Task: estimate the r2SCAN+rVV10 result for CsLiS (P4/nmm).
Answer: unit cell volume 152.2 Å³ and number of formula units Z 2

Q: What does MACE-MPA-0 (machine-learned potential) give for Zr4Ti2Ni9 (Cm)?
A: The unit cell volume is 432.8 Å³ and the number of formula units Z is 2.

Q: What does r2SCAN give for lithium hexafluorohafnate (P-31m)?
A: The unit cell volume is 97.74 Å³ and the number of atoms in the cell is 9.

Q: What does r2SCAN give for U2NSe2 (Pmmn)?
A: The unit cell volume (10 atoms) is 221.8 Å³.

Q: What does r2SCAN give for Ca2YBiO6 (P2_1/c)?
A: The unit cell volume (20 atoms) is 275.8 Å³.

Q: What does r2SCAN+U give for Mn2F5 (P-1)?
A: The unit cell volume is 186.6 Å³, the number of formula units Z is 2 and the volume per atom is 13.33 Å³.

Task: estimate the r2SCAN result for tricalcium phosphate (R-3m).
Answer: unit cell volume (hexagonal axes) 444.2 Å³ and number of atoms in the cell 39

Q: What does LDA give for B13P2 (R-3m)?
A: The unit cell volume (hexagonal axes, 45 atoms) is 390.5 Å³ and the volume per atom is 8.677 Å³.

Q: What does optB86b-vdW give for tungsten oxytetrachloride (I4)?
A: The unit cell volume is 279.0 Å³ and the number of formula units Z is 2.

Task: estimate the GFN1-xTB (tight binding) result for CSi3 (P3m1).
Answer: unit cell volume 65.15 Å³, number of atoms in the cell 4 and volume per atom 16.29 Å³

Task: estimate the rev-vdW-DF2 result for cubic nitrogen dioxide (Im-3).
Answer: unit cell volume (36 atoms) 461.9 Å³ and volume per atom 12.83 Å³

Task: estimate the HSE06 result for MgCdHf2Pt3 (Pm).
Answer: unit cell volume (14 atoms) 262.8 Å³

Task: estimate the N12 result for Mg2PN3 (Cmc21).
Answer: unit cell volume 251.5 Å³ and number of atoms in the cell 24

Task: estimate the r2SCAN+U result for Co2O(AsO4) (C2/c).
Answer: unit cell volume (Z = 4) 372.2 Å³

Q: What does BLYP give for wurtzite indium antimonide?
A: The unit cell volume is 157.9 Å³ and the number of atoms in the cell is 4.

Q: What does PBEsol give for Sr2MgBiP (Cmc2_1)?
A: The unit cell volume (20 atoms) is 606.5 Å³ and the volume per atom is 30.32 Å³.

Q: What does mBEEF give for LiBaOH (P4/nmm)?
A: The unit cell volume (8 atoms) is 117.7 Å³ and the volume per atom is 14.72 Å³.

Q: What does PBEsol give for Na2InGaH4 (Amm2)?
A: The unit cell volume (16 atoms) is 252.2 Å³.

Q: What does r2SCAN give for BeVO2(AsO4) (Fdd2)?
A: The unit cell volume is 1090 Å³, the number of atoms in the cell is 72 and the volume per atom is 15.14 Å³.

Task: estimate the r2SCAN result for SrBeGeO4 (Cc).
Answer: unit cell volume 355.3 Å³, number of formula units Z 4 and volume per atom 12.69 Å³

Task: estimate the LDA result for Ba2Zn2OSe2F2 (I4/mmm).
Answer: unit cell volume (Z = 2) 324.5 Å³

Q: What does r2SCAN give for Li3CuF6 (R3)?
A: The unit cell volume (hexagonal axes, Z = 3) is 285.3 Å³.

Q: What does PBEsol give for Ge3Si3N8 (Pm)?
A: The unit cell volume is 161.4 Å³ and the number of formula units Z is 1.

Q: What does r2SCAN give for Sc5Co4Pd (P4/mmm)?
A: The unit cell volume is 155.3 Å³ and the number of formula units Z is 1.